{"compound": "Pt2Cu5Ni", "space_group": "No. 139", "method": "r2SCAN+rVV10", "volume of the unit cell [Å³]": 195.5, "number of atoms in the cell": 16, "volume per atom [Å³]": 12.22}